Computed values

formula, symmetry, system, functional, remark, result, expt.
SnFeSr₄O₈, P4/mmm, -, r2SCAN+U, -, Im ε_inter at ħω = 3 eV 2.7; Im ε_inter at ħω = 5 eV 0.74, -
Ti₄YSrBaKO₁₂, Imm2, -, r2SCAN, -, electron polaron level depth (E_CBM − ε_pol) 0.54 eV; electron self-trapping energy 0.08 eV; Ti-site electron polaron level below the conduction band edge 0.54 eV, -
YSiTe₃, P3̄1m, "freestanding sheet, 1-layer slab", r2SCAN+D3(BJ), -, cleavage energy 0.26 J m⁻², -
Ti₀.₅Zr₀.₅S₃, P2₁/m, randomly mixed alloy, r2SCAN+rVV10, -, formation energy -1.29 eV atom⁻¹, -
ZrTiTe4, P2/m, "(001) surface, ending in 2 Te over ZrTi", r2SCAN+rVV10, -, work of cleavage 23.2 meV Å⁻²; isotropic part of the surface stress tensor (positive for tension) 0.1 N/m, -
IrSn2, Fm-3m, -, vdW-DF-cx, -, lowest q = 0 optical phonon frequency ν_opt (minus sign if imaginary) 144.7 cm-1, -
amorphous Hf66Si25Al9 oxide, -, -, r2SCAN with HSE06's shift, a learned potential made the glass, calculated Tauc band gap 5.746 eV; index of refraction at 633 nm 1.933, -
PbTiO₃/SrSnO₃ heterojunction on AgNbO₃(001), -, -, a dielectric-dependent hybrid + SOC, this method failed a lab check: barrier for electrons, conduction band step from PbTiO₃ to SrSnO₃ 0.370 eV, -
K2Se2, P-62m, -, r2SCAN + SOC, "The undoped crystal's own electrons and holes change the coefficient by 10 μV/K or more up to 10¹⁹ per cm³ at 900 K, and the second set's often at heavier doping and lower temperature too. Those values, of which some even have their sign reversed, hang on the gap, and on giving electrons and holes the same relaxation time. r2SCAN usually makes a gap too narrow. HSE06 gives these bands a gap of 1.54 eV", intrinsic thermopower at 600 K -616 μV/K; intrinsic thermopower at 900 K -484 μV/K, -
CoRuTa, P6₃/mmc, at 6 gigapascals, LDA, -, atomic volume 12.9 Å3/atom, -
AgBSe₂, C2/c, -, r2SCAN+rVV10, -, C11 102 GPa; C12 21.4 GPa; C13 60.9 GPa; C22 23.3 GPa; C23 12.5 GPa; C33 66.5 GPa, -
AlLaO₃, R3̄c, "Agᵢ migration, rhombohedral, 2+ charge state, unpaired electrons: 1", r2SCAN, -, E_mig for 3D diffusion 1.87 eV, -
MnBaC, P4/nmm, -, r2SCAN+rVV10, -, net magnetic moment of the monolayer 1.39 μB per formula unit; layer thickness between outermost atomic planes 5.61 Å; layer strain upon isolation from the bulk -0.2 %; bulk layer spacing d 9.76 Å; minimum interatomic separation between neighbouring layers 4.81 Å, -
Zr3NiPtAuAl3, P-6, -, r2SCAN, -, N_4d(EF) of Zr in states/(eV·Zr atom) 0.73; N_3d(EF) of Ni in states/(eV·Ni atom) 0.24; N_5d(EF) of Pt in states/(eV·Pt atom) 0.19; N_5d(EF) of Au in states/(eV·Au atom) 0.096; N_3p(EF) of Al in states/(eV·Al atom) 0.23, -
Al4NP2Bi, Pmm2, on the lattice of Ga4NP2Bi, HSE06, -, lowest q = 0 optical phonon frequency ν_opt (minus sign if imaginary) 50.31 cm-1, -
Al₄Ni₂Sc, Pnma, -, r2SCAN, -, 400–700 nm absorption cross section per volume of a sphere in water in the small-particle limit 15 μm²/μm³; 700–1350 nm absorption cross section per volume of a sphere in water in the small-particle limit 6.3 μm²/μm³, -
Tutton salt Tl₂Co(SeO₄)₂·6H₂O, -, -, r2SCAN+U, -, "per-atom electron population of the occupied H(1s) states 0.4; hydrogen 1s band centre (filled states only, valence band top at zero) -7.52 eV; per-atom electron population of the occupied Se(4p) states 1.4; selenium 4p band centre (filled states only, valence band top at zero) -5.89 eV; per-atom electron population of the occupied O(2p) states 4.9; oxygen 2p band centre (filled states only, valence band top at zero) -3.58 eV", -
TmOI, P4/nmm, "Cl on O's site, in the growth that favours it most", r2SCAN+rVV10 with HSE06 band edges, further charges may be stable, defect formation enthalpy with the Fermi energy at midgap 1.28 eV, -
InIr₂B₂, Fddd, -, r2SCAN, -, average imaginary part of the interband relative permittivity (800–2500 nm) 14, -
SnRh₂Y₂, Immm, -, r2SCAN, -, DOS at the Fermi level (SOC included) 0.69 per eV per atom, -
MoIn₂O₆, P4₂/mnm, -, r2SCAN shifted to the HSE06 gap, -, long-wavelength index of refraction 2.34; ε_inf 5.47; index of refraction at 589 nm 2.48; birefringence Δn at long wavelengths 0.109; birefringence Δn at 589 nm 0.104; direct absorption onset at α = 1 μm⁻¹ 3.01 eV, -
K solute in Au at 650 K, -, -, r2SCAN, -, free energy of solute segregation to grain boundaries -1.037 eV; ΔE_seg (deepest site) -1.047 eV; change in crystal volume due to one solute atom 11.055 Å^3, -
Ni₄Ce₃Si₄, Immm, -, r2SCAN, -, net magnetization 0.00 μB per atom, -
RbGeVTe3, P21/m, -, r2SCAN+rVV10, -, convex hull distance ΔE_hull 42 meV/atom; cohesive energy (E_coh) 3.50 eV atom⁻¹; theoretical density 5.18 g/cm^3; formation energy with SOC -0.600 eV atom⁻¹, -
Ti2Mn2RhIrSi2, P-4m2, -, r2SCAN, -, B0 249 GPa, -
MoKO₂, R3̄m, "temperature: 300, mass of: K, mass: 23.0", "Boltzmann equation in r2SCAN+U, with K's mass set to 23", without scattering by spins, "Tr(κph)/3 at T = 300 K from the phonon Boltzmann equation at the r2SCAN+U level, with one atomic species assigned a different mass 15.71 W/(m·K); κL along the highest-κL direction with one element's mass modified (BTE, r²SCAN+U, 300 K) 20.14 W/(m·K); lowest directional κL at 300 K (r2SCAN+U, phonon BTE, one element's mass altered) 6.84 W/(m·K); max/min anisotropy of κ_lat at 300 K from the r2SCAN+U phonon BTE with mass substitution on one element 2.95; average isotopically pure lattice thermal conductivity at 300 K (BTE, r2SCAN+U, atomic mass of one element modified) 16.58 W/(m·K); lattice thermal conductivity along the a axis at 300 K from the Boltzmann transport equation using r²SCAN+U, with the mass of one element altered 20.14 W/(m·K)", -
FeTiP₂O₈, P2₁/m, -, r2SCAN+U, -, "B/G 1.23; longitudinal wave speed cL 5.83 km/s; transverse acoustic velocity 3.64 km/s; average sound velocity 4.01 km/s; Debye temperature (ΘD) 523 K; κph,min 1.4 W/(m·K)", -
pyrite-type MnSe₂, -, -, r2SCAN, -, paramagnetic Curie–Weiss temperature -543 K, Curie-Weiss temperature = -483 K
CuRhNiFe, F4̄3m, -, r2SCAN, -, Re(ε) at 633 nm -0.44; absorptive part ε2 of the complex permittivity for 633 nm light 38, -
amorphous Sn71Ge15Ga14 oxide, -, -, r2SCAN+rVV10, a learned potential made the glass, phonon heat capacity Cv(500 K) in the harmonic approximation 0.476 J/g·K; phonon heat capacity Cv(600 K) in the harmonic approximation 0.493 J/g·K, -
C₆HCl₂N₃O₆, C2, at 1.5 gigapascals, G0W0+BSE, -, EB of the lowest-lying direct exciton 3.217 eV; E_opt (first bright exciton) 4.044 eV, -
amorphous Si70Mg30 oxynitride with 31% N, -, -, r2SCAN+rVV10, a learned potential made the glass, average Z*(Mg) 2.07 e; average Z*(N) -2.13 e; average Z*(O) -1.82 e; average Z*(Si) 3.14 e, -